Crystal  Symmetry  Theory  Result
Ba2RhPd4Sb3  P-4m2  r2SCAN  DOS at E<sub>F</sub> 0.73 per eV per atom
tetragonal La<sub>5</sub>ZnTe<sub>4</sub>  I4/m, tetragonal  r²SCAN+rVV10  density 6.36 g/cm3; energy relative to competing phases 11 meV/atom; cohesive energy of the solid 4.81 eV/atom; density of states at the Fermi energy 0.49 per eV per atom